r2SCAN meta-GGA predicts that CmAg<sub>5</sub> (F-43m) has a formation energy per atom including spin-orbit coupling of -0.119 eV atom⁻¹ and a D(E<sub>F</sub>) with spin-orbit interaction of 0.50 per eV per atom.

r2SCAN meta-GGA predicts that Ba<sub>4</sub>CmIr<sub>3</sub>O<sub>12</sub> (C2/m) has a formation energy per atom including spin-orbit coupling of -2.203 eV atom⁻¹.